{"formula": "I-42d CuInTe2(001) on I-42d CdSnAs2(100), fit 2", "xc": "r2SCAN+rVV10 with dielectric-dependent hybrid r2SCAN band edges", "remark": "not checked against measurements", "valence band lineup (CuInTe2 measured from CdSnAs2) [eV]": 0.47, "conduction band lineup (CuInTe2 measured from CdSnAs2) [eV]": 1.06}
{"formula": "Al4CaSrO8", "sg": "F-43m, No. 216", "xc": "MACE-MPA-0 (machine-learned potential)", "remark": "without LO-TO splitting", "ω_max(Γ) [cm-1]": 778}
{"formula": "CuTiZr4", "sg": "P4/mmm, No. 123", "xc": "DFT-r2SCAN", "d ln M/d ln V": 1.72, "bulk modulus [GPa]": 97.9}
{"formula": "Y2MnZrS6", "sg": "R3", "case": "+1.6% biaxial strain in the (10-10) plane", "xc": "TM", "maximum atom-resolved spin moment [μB]": 4.350}
{"formula": "Zr3C(11-20) surface", "sg": "R-3m, No. 166", "case": "4.9 Å thick film", "xc": "PET-MAD-S 1.6 (machine-learned potential)", "γ_surf [J m-2]": 2.17}
{"formula": "IrY2Si", "sg": "P21/m, No. 11", "xc": "DFT-r2SCAN", "Ir–Si nearest-neighbor distance [Å]": 2.47, "Y–Si nearest-neighbor distance [Å]": 2.94}
{"formula": "Ca3Ga3NbSi2O14", "sg": "P321", "xc": "r2SCAN shifted to the HSE06 gap", "lowest photon energy with direct absorption coefficient α_dir ≥ 1 μm⁻¹ [eV]": 5.43, "computed absorption edge offset above Eg [eV]": 0.09, "lowest photon energy with direct absorption coefficient α_dir ≥ 10 μm⁻¹ [eV]": 5.44, "direct optical absorption coefficient α at λ = 589 nm [per μm]": 0.00, "ideal solar cell efficiency for a 0.5 μm thick absorber with direct absorption only [%]": 0.0}
{"formula": "MgLa14Sr", "sg": "P4/mmm, No. 123", "xc": "DFT-r2SCAN", "nearest-neighbour spacing d(La–La) [Å]": 3.56, "La–Mg nearest-neighbor distance [Å]": 3.65, "Sr–La nearest-neighbor distance [Å]": 3.76}